{"formula": "Mn6O5F7", "sg": "P1", "xc": "r²SCAN+U", "electrons per atom (filled shells, Mn 3d)": 4.9, "band centre from the valence band top (filled shells, Mn 3d) [eV]": -3.69, "electrons per atom (filled shells, O 2p)": 5.1, "band centre from the valence band top (filled shells, O 2p) [eV]": -3.29, "electrons per atom (filled shells, F 2p)": 5.7, "band centre from the valence band top (filled shells, F 2p) [eV]": -5.42}
{"formula": "Pd6TiSc5", "sg": "Immm", "xc": "DFT-r2SCAN", "electrons per atom (filled shells, Sc 3d)": 1.7, "band centre from the Fermi level (filled shells, Sc 3d) [eV]": -2.48, "electrons per atom (filled shells, Ti 3d)": 2.7, "band centre from the Fermi level (filled shells, Ti 3d) [eV]": -2.21, "electrons per atom (filled shells, Pd 4d)": 9.3, "band centre from the Fermi level (filled shells, Pd 4d) [eV]": -3.78}
{"formula": "Cs2Au2Tl", "sg": "C2/c", "xc": "DFT-r2SCAN", "electrons per atom (filled shells, Tl 6p)": 1.9, "band centre from the Fermi level (filled shells, Tl 6p) [eV]": -2.16}
{"formula": "La4Bi3As", "sg": "Cmmm", "xc": "r²SCAN+rVV10", "electrons per atom (filled shells, La 5d)": 1.9, "electrons per atom (filled shells, La 4f)": 0.2, "band centre from the Fermi level (filled shells, La 4f) [eV]": -1.18, "electrons per atom (filled shells, Bi 6s)": 1.6, "band centre from the Fermi level (filled shells, Bi 6s) [eV]": -10.16, "electrons per atom (filled shells, Bi 6p)": 3.7}
{"formula": "C14H14CuN8O12", "sg": "P-1", "xc": "r²SCAN+rVV10", "electrons per atom (filled shells, N 2p)": 2.7, "band centre from the valence band top (filled shells, N 2p) [eV]": -6.42, "electrons per atom (filled shells, H 1s)": 0.6, "band centre from the valence band top (filled shells, H 1s) [eV]": -6.82}
{"formula": "germanium arsenide", "sg": "R-3m", "xc": "r²SCAN+rVV10", "electrons per atom (filled shells, Ge 4s)": 1.3, "band centre from the Fermi level (filled shells, Ge 4s) [eV]": -9.82, "electrons per atom (filled shells, Ge 4p)": 2.5, "electrons per atom (filled shells, As 4s)": 1.7, "band centre from the Fermi level (filled shells, As 4s) [eV]": -11.08, "electrons per atom (filled shells, As 4p)": 3.4}
{"formula": "PuNiCs2O6", "sg": "P-3m1", "xc": "r²SCAN+U", "electrons per atom (filled shells, Pu 5f)": 4.8, "band centre from the valence band top (filled shells, Pu 5f) [eV]": -2.19, "electrons per atom (filled shells, O 2p)": 4.6, "band centre from the valence band top (filled shells, O 2p) [eV]": -2.32}
{"formula": "La3Sb2S", "sg": "Fddd", "xc": "r²SCAN+rVV10", "electrons per atom (filled shells, La 5d)": 2.0, "electrons per atom (filled shells, La 4f)": 0.2, "band centre from the Fermi level (filled shells, La 4f) [eV]": -2.01, "electrons per atom (filled shells, Sb 5s)": 1.5, "band centre from the Fermi level (filled shells, Sb 5s) [eV]": -9.10, "electrons per atom (filled shells, Sb 5p)": 3.7}
{"formula": "USe2O7", "sg": "P-1", "xc": "r²SCAN+rVV10", "electrons per atom (filled shells, U 6d)": 1.7, "band centre from the valence band top (filled shells, U 6d) [eV]": -3.36, "electrons per atom (filled shells, U 5f)": 2.6, "band centre from the valence band top (filled shells, U 5f) [eV]": -1.68, "electrons per atom (filled shells, Se 4p)": 2.1, "band centre from the valence band top (filled shells, Se 4p) [eV]": -4.78}
{"formula": "Pt2YLaGe4", "sg": "Immm", "xc": "DFT-r2SCAN", "electrons per atom (filled shells, Pt 5d)": 8.9, "band centre from the Fermi level (filled shells, Pt 5d) [eV]": -4.21, "electrons per atom (filled shells, Ge 4s)": 1.4, "band centre from the Fermi level (filled shells, Ge 4s) [eV]": -8.99, "electrons per atom (filled shells, Ge 4p)": 2.8, "band centre from the Fermi level (filled shells, Ge 4p) [eV]": -3.45}
{"formula": "Bi3Rh", "sg": "Im-3", "xc": "r²SCAN+rVV10", "electrons per atom (filled shells, Rh 4d)": 8.4, "band centre from the Fermi level (filled shells, Rh 4d) [eV]": -2.51, "electrons per atom (filled shells, Bi 6s)": 1.8, "band centre from the Fermi level (filled shells, Bi 6s) [eV]": -10.80, "electrons per atom (filled shells, Bi 6p)": 3.1, "band centre from the Fermi level (filled shells, Bi 6p) [eV]": -2.66}
{"formula": "ZnCd2Te3", "sg": "Cc", "xc": "r²SCAN+rVV10", "electrons per atom (filled shells, Te 5p)": 5.1, "band centre from the valence band top (filled shells, Te 5p) [eV]": -2.14}